r²SCAN predicts that Sc₆Ir₅Sn (space group Immm, orthorhombic) has an imaginary part of the interband dielectric function at 3 eV of 8.2 and an imaginary part of the interband dielectric function at 5 eV of 14.
r²SCAN gives Sc4GeTe2S (space group P2/m) an imaginary part of the interband dielectric function at 0.5 eV of 12, an imaginary part of the interband dielectric function at 0.75 eV of 7.0, an imaginary part of the interband dielectric function at 1 eV of 4.7, an imaginary part of the interband dielectric function at 1.25 eV of 8.9, an imaginary part of the interband dielectric function at 1.5 eV of 13 and an imaginary part of the interband dielectric function at 2 eV of 11.
r²SCAN predicts that Ag₂Au₂Zn (space group Cmc2₁, orthorhombic) has an imaginary part of the interband dielectric function at 3 eV of 4.8 and an imaginary part of the interband dielectric function at 5 eV of 4.0.
r2SCAN+rVV10 gives CuInSe₂ (copper indium selenide) (space group P4̄m2, tetragonal) an imaginary part of the interband dielectric function at 0.5 eV of 3.1, an imaginary part of the interband dielectric function at 0.75 eV of 2.8, an imaginary part of the interband dielectric function at 1 eV of 2.7, an imaginary part of the interband dielectric function at 1.25 eV of 3.2, an imaginary part of the interband dielectric function at 1.5 eV of 3.8 and an imaginary part of the interband dielectric function at 2 eV of 5.8.
r²SCAN gives LaRh₆Ge₃As (space group P6̄m2, hexagonal) an imaginary part of the interband dielectric function at 3 eV of 15 and an imaginary part of the interband dielectric function at 5 eV of 9.7.
r²SCAN gives InTiS2 (space group R-3m) an imaginary part of the interband dielectric function at 3 eV of 4.0 and an imaginary part of the interband dielectric function at 5 eV of 8.7.
r²SCAN gives LaScPt₂Sn₂ (space group P3̄m1, trigonal) an imaginary part of the interband dielectric function at 3 eV of 10 and an imaginary part of the interband dielectric function at 5 eV of 12.
r²SCAN gives YCo₃Ni₂ (space group P6/mmm, hexagonal) an imaginary part of the interband dielectric function at 0.5 eV of 91, an imaginary part of the interband dielectric function at 0.75 eV of 67, an imaginary part of the interband dielectric function at 1 eV of 42, an imaginary part of the interband dielectric function at 1.25 eV of 31, an imaginary part of the interband dielectric function at 1.5 eV of 25 and an imaginary part of the interband dielectric function at 2 eV of 22.